Calculated properties

* CoSBr in Pmmn: r2SCAN+rVV10 unit cell volume 117.4 Å³, number of atoms in the cell 6, volume per atom 19.56 Å³
* Cu3OF5 in Pc: DFT-r2SCAN unit cell volume (18 atoms) 194.8 Å³
* Ti4TaW5N10 in Cm: DFT-r2SCAN unit cell volume 397.6 Å³, number of atoms in the cell 40, volume per atom 9.940 Å³
* RhCuAl2 in C2/m: PET-OMat-S (machine-learned potential) unit cell volume (Z = 2) 111.5 Å³
* BaSc2HfO6 in P4/mmm: DFT-PBE unit cell volume (Z = 1) 131.1 Å³
* RhTi5S10 in P-1: DFT-r2SCAN unit cell volume 288.5 Å³, number of formula units Z 1
* KYCoO3 in Imm2: MACE-MPA-0 (machine-learned potential) unit cell volume (12 atoms) 167.7 Å³
* D019 Ti3Sn in P63/mmc: DFT-PBEsol unit cell volume (8 atoms) 138.8 Å³